r2SCAN+rVV10 run on Mg₂Zn₅Al₂O₁₄H₁₄Br₄Cl₂F₄ [#1] finished: volume of the conventional unit cell (47 atoms) = 578.6 Å³, volume per atom = 12.31 Å³